Simulation summary

When ThAu2Si2 (I4/mmm) is calculated with r2SCAN, the ΔHf is -0.57 eV/atom.